DFT results

PBEsol gives Ba2SrMg (space group F-43m) a ρ × λ (directional average) of 32.70 10⁻¹⁶ Ω m², a Poisson's ratio νH in the Hill approximation of 0.221, an isotropic aggregate VP of 2.502 km/s, a vt (polycrystal) of 1.496 km/s and a Debye temperature from elastic wave velocities of 140.0 K.
HSE06 predicts that Cl_S-V_S in 2H-WS2 (remark: shallow levels aren't counted) has a highest charge state in which the defect is stable of 1 e and a most negative thermodynamically stable charge state of -1 e.
r2SCAN predicts that TiPdCuGa (space group F-43m) has a reflectivity at 450 nm of 43 %, a reflectivity at 550 nm of 41 %, a reflectivity at 633 nm of 44 % and a reflectivity at 650 nm of 46 %.
r2SCAN predicts that Ag2 Al1 Y2 (space group No. 71) has a magnetization of 0.048 T and a spin polarization P at the Fermi energy of 1 %.
DD-RSH-CAM predicts that the point defect Ta_W in O8 P2 W1 (space group No. 12) (remark: further charges may be stable) has an ε(0/−1) − Ev of 2.74 eV and an Ec − ε(0/−1) of 2.65 eV.
HSE06 with spin–orbit coupling gives hole carriers in Ba2 F1 N1 (space group No. 166) a S at carrier concentration 1e+18 cm⁻³ and T = 300 K of 787 uV/K, a S at carrier concentration 1e+19 cm⁻³ and T = 300 K of 589 uV/K, a S at carrier concentration 1e+20 cm⁻³ and T = 300 K of 391 uV/K and a S at carrier concentration 1e+21 cm⁻³ and T = 300 K of 198 uV/K.
r2SCAN predicts that Hf1 N5 Ti5 (space group No. 12) has a Hf phonon band center of 163 cm^-1, a Ti phonon band center of 261 cm^-1 and a N phonon band center of 533 cm^-1.
r2SCAN gives YBiO4 (space group P21/c) an incompressibility of 126 GPa.
r2SCAN predicts that C3 Ca3 Ir1 N3 (space group No. 176) (temp. 300 K) has a frequency at 50% cumulative lattice thermal conductivity for 100 nm grains of 50 cm^-1 and a frequency at 90% cumulative lattice thermal conductivity for 100 nm grains of 182 cm^-1.
PBEsol predicts that the point defect Cd_Na^{0} (site 2 of 2) in Cd1 Cl6 Na2 Sn1 (space group No. 146) (30-site supercell) has a net spin magnetisation per cell of 1 μ_B and a maximum spin magnetic moment on a single atom of 0.351 μ_B.
r2SCAN+rVV10 gives VO2F (space group Pnma) an E_above_hull of 8 meV/atom, a cohesive energy (E_coh) of 5.54 eV/atom and a volumetric mass density of 3.60 g/cc.
r2SCAN gives Ca1 O3 Ti1 (space group No. 99) a mean Bader atomic volume of calcium of 12.3 Å^3, a mean Bader atomic volume of titanium of 6.7 Å^3 and a mean Bader atomic volume of oxygen of 13.2 Å^3.